compound & space group & method & absolute local spin moment on Mn with SOC included and 4f moments omitted [μB] \\
\hline
Sm3Mn4Sn4 & Immm & DFT (r2SCAN) & 3.95 \\